| formula | symmetry | case | theory | distance from lanthanum to the furthest atom in its first coordination sphere [Å] | strain perpendicular to the (100) plane [%] |
|---|---|---|---|---|---|
| monoclinic Cu₂La₃Sn₄ | C2/m | (100) biaxial strain, ε = +2% | r²SCAN | 3.606 | -1.553 |